First-principles data

Calculations on Mn$_{2}$Pt$_{5}$Zn [Pbam] with MACE-MPA-0 (machine-learned potential) yield a bulk modulus B$_{0}$ of 217 GPa. With HSE, we obtain for Bi$_{2}$InO$_{4}$F [C2/m] (+0.8% (001) biaxial strain) a strong-absorption onset (α = 10 μm⁻¹) of 4.379 eV, an optical reflectivity at a wavelength of 589 nm of 15.76 %, a RI at 589 nm of 2.317, an imaginary refractive index (589 nm) of 0.000, a RI at 193 nm of 2.380 and an imaginary refractive index (193 nm) of 1.428. With GW (G₀W₀@r²SCAN), we obtain for MgO a calculated smallest direct band-gap energy E$_{g}$,dir of 8.12 eV, a QP renormalization factor Z$_{VBM}$ of 0.81 and a CBM quasiparticle weight Z of 0.86. Measurements on it find a band gap of 7.8 eV (direct). Calculations on PbCrO4 [P21/c] with r²SCAN yield a formation energy relative to the convex hull of 0.0 meV/atom, an E$_{coh}$ of 4.71 eV/atom, a theoretical density of 6.09 g/cm3 and a ΔH$_{f}$ (incl. SOC) of -1.704 eV/atom. In the lab, PbCrO4 (P21/c) shows a cohesive energy of 2519.2 kJ/mol (298 K), a density of 6.12 g/cm³ (crocoite) and a formation enthalpy of -930.9 kJ/mol (298.15 K). Calculations on KCdP [P-6m2] with RPA@r²SCAN yield an E$_{f}$ of -0.4 eV/atom. With r²SCAN, we obtain for BaCu2S2 [P-3m1] a formation energy relative to the convex hull of 93 meV/atom, an E$_{coh}$ of 4.18 eV/atom and a theoretical density of 5.43 g/cm3. With r²SCAN+rVV10 with HSE06 band edges, we obtain for a P$_\text{Se}$ center in CdIn$_{4}$P$_{4}$Se [R3m] a charge-state transition level (0/-) referenced to the VBM of 0.06 eV and a charge-state transition level (0/-) under the CBM of 1.19 eV. Calculations on Cd$_{2}$InBi$_{5}$ [Cm] with r²SCAN+rVV10 yield a magnetic moment per atom of 0.0 Bohr magnetons per atom. With r²SCAN, we obtain for EuCuAs [P6$_{3}$/mmc] a 1D u$_{rms}$(Eu) at 0 K of 0.037 Å, a 1D u$_{rms}$(Cu) at 0 K of 0.047 Å and a 1D u$_{rms}$(As) at 0 K of 0.042 Å. Calculations on Y$_{3}$ZrBi$_{5}$ [P6$_{3}$/mcm] with r²SCAN+rVV10 yield a V$_{zz}$ at the Y nucleus of 1.79 ×10²¹ V/m², a quadrupole asymmetry parameter for yttrium of 0.89, a V$_{zz}$ at the Zr nucleus of -7.43 ×10²¹ V/m², a quadrupole asymmetry parameter for zirconium of 0.00, a Zr quadrupolar coupling magnitude of 31.6 MHz and a max. NQR freq. (Zr) of 9.48 MHz. With HSE, we obtain for BiInSn$_{2}$S$_{5}$ [Cmc2$_{1}$] a calculated monolayer band gap of 2.22 eV. Calculations on InZr4SiC2 [P-6m2, hexagonal] with r²SCAN yield a minimum zirconium–carbon bond distance d$_{min}$ of 2.29 Å, a minimum zirconium–silicon bond distance d$_{min}$ of 2.86 Å and a minimum zirconium–indium bond distance d$_{min}$ of 3.17 Å. With r²SCAN, we obtain for CaPd(PO$_{4}$)$_{2}$ [P$\bar{3}$] a DOS effective mass m$_{d}$* of the conduction band of 22 m_e, a conduction-band effective DOS at 300 K of 2.6e+21 cm⁻³, an energy separation between the two lowest conduction bands of 0.00 eV, a m$_{h}$ of 3.0 m_e, a m*$_{DOS}$,h of 4.5 m_e and a N$_{v}$ at 300 K of 2.4e+20 cm⁻³. With r²SCAN+rVV10 with HSE06 band edges, we obtain for F$\bar{4}$3m AlSb(110) deposited on Pm$\bar{3}$m SrTiO$_{3}$(110), lattice match 2 a hole barrier from AlSb into SrTiO$_{3}$ of 2.33 eV and an electron barrier from SrTiO$_{3}$ into AlSb of 0.547 eV. With r²SCAN, we obtain for Ac$_{4}$RhO$_{7}$ [C2/m] an unsigned on-site spin magnetic moment (Rh, w/ SOC) of 0.59 μ_B and a total spin magnetization with SOC of 0.99 μB per formula unit. Calculations on FeCo$_{3}$Pd$_{3}$ [Imm2] with EAM (force field) yield a polycrystalline shear modulus in the Voigt-Reuss-Hill approximation of 53.14 GPa, a Young's modulus (Voigt–Reuss–Hill average) of 145.3 GPa, an isotropic Poisson ratio (VRH) of 0.367, a polycrystalline longitudinal sound velocity of 4.997 km s⁻¹, a transverse elastic wave velocity in the polycrystal of 2.293 km s⁻¹ and a Debye characteristic temperature from elastic data of 327.5 K.